crystal & symmetry & method & result \\
\hline
zincblende SiGe & F-43m & GFN1-xTB (tight binding) & volume of the conventional unit cell 185.1 Å³; number of formula units Z 4; volume per atom 23.14 Å³ \\
LiTiRhGe & F-43m & DFT (r2SCAN) & volume of the conventional unit cell 218.8 Å³; number of formula units Z 4; volume per atom 13.68 Å³ \\
CuAu-ordered InAlAs2 & P-4m2 & hybrid DFT (HSE06) & volume of the conventional unit cell 102.0 Å³; number of formula units Z 1; volume per atom 25.50 Å³ \\
ScInSb2 & Pc & r2SCAN+rVV10 & volume of the conventional unit cell (Z = 20) 2374 Å³ \\
YNiIn2 & Cmcm & r2SCAN+rVV10 & volume of the conventional unit cell 325.1 Å³; number of atoms in the cell 16; volume per atom 20.32 Å³ \\
VPtSe4 & C2/m & PBE+D3(BJ) & volume of the conventional unit cell 239.5 Å³; number of atoms in the cell 12 \\
MoCo4Pt & F-43m & DFT-PBEsol & volume of the conventional unit cell (Z = 4) 278.6 Å³ \\
Rh & Fm-3m & GFN1-xTB (tight binding) & volume of the conventional unit cell (4 atoms) 57.01 Å³ \\
Pd4Ag2Au5 & P-1 & DFT (r2SCAN) & volume of the conventional unit cell (11 atoms) 180.8 Å³; volume per atom 16.44 Å³ \\
UOsGa5 & P4/mmm & DFT (LDA) & volume of the conventional unit cell 120.3 Å³; number of formula units Z 1 \\
BaFe2S3 & Cmcm & DFT (LDA) & volume of the conventional unit cell 437.3 Å³; number of atoms in the cell 24 \\
4H-Ag & P6_3/mmc & DFT (r2SCAN) & volume of the conventional unit cell (4 atoms) 69.24 Å³; volume per atom 17.31 Å³ \\
Na2TaO3 & C2/m & DFT (r2SCAN) & volume of the conventional unit cell (24 atoms) 278.2 Å³; volume per atom 11.59 Å³ \\
Hf2ZrNbO8 & Pmm2 & DFT-PBE & volume of the conventional unit cell (Z = 1) 134.2 Å³ \\
Mo3B4 & Immm & DFT (r2SCAN) & volume of the conventional unit cell (Z = 2) 134.5 Å³ \\
Fe3NiN & P4/mmm & DFT-PBE & volume of the conventional unit cell 53.60 Å³; number of formula units Z 1 \\
Sc5Sb4Te & I4/mmm & DFT (r2SCAN) & volume of the conventional unit cell 510.7 Å³; number of formula units Z 2 \\
CsScS2 & R-3m & DFT-PBEsol & volume of the conventional unit cell (hexagonal axes, 12 atoms) 298.3 Å³; volume per atom 24.86 Å³ \\
Ba2AuBi2 & Ibam & DFT (r2SCAN) & volume of the conventional unit cell 780.6 Å³; number of atoms in the cell 20 \\
Os2Si3 & Pbcn & vdW-DF2 & volume of the conventional unit cell 611.6 Å³; number of atoms in the cell 40 \\
Ta6O & C2/m & SevenNet-0 (machine-learned potential) & volume of the conventional unit cell (14 atoms) 234.3 Å³ \\
AuCu3 & R-3m & DFT-PBEsol & volume of the conventional unit cell (hexagonal axes, 12 atoms) 156.9 Å³ \\
TaPtS2Te2 & P2/m & vdW-DF-cx & volume of the conventional unit cell (6 atoms) 131.3 Å³ \\
HfIrCu2 & P4/mmm & vdW-DF3-opt2 & volume of the conventional unit cell 57.63 Å³; number of formula units Z 1 \\
ordered Hf0.5Ti0.5O2 & P2/c & PET-MAD-S 1.6 (machine-learned potential) & volume of the conventional unit cell 152.4 Å³; number of atoms in the cell 12 \\
InSbSeTe2 & R-3m & SevenNet-l3i5+D3(BJ) (machine-learned potential) & volume of the conventional unit cell (hexagonal axes) 860.3 Å³; number of atoms in the cell 30 \\
ScPt2In2 & P-3m1 & r2SCAN+rVV10 & volume of the conventional unit cell (5 atoms) 98.90 Å³ \\
Hf2SnS6 & C2/m & SevenNet-0+D3(BJ) (machine-learned potential) & volume of the conventional unit cell 391.0 Å³; number of atoms in the cell 18; volume per atom 21.72 Å³ \\
Zn3S2Se & R3m & DFT (LDA) & volume of the conventional unit cell (hexagonal axes) 360.4 Å³; number of atoms in the cell 18; volume per atom 20.02 Å³ \\
Li3NdBi2 & P-3m1 & PET-OMat-S (machine-learned potential) & volume of the conventional unit cell 143.5 Å³; number of atoms in the cell 6 \\
C12H9O3PSe & R3c & r2SCAN+rVV10 & volume of the conventional unit cell (hexagonal axes) 1730 Å³; number of formula units Z 6 \\
Ta7Li6 & R-3m & DFT (r2SCAN) & volume of the conventional unit cell (hexagonal axes, 39 atoms) 626.8 Å³ \\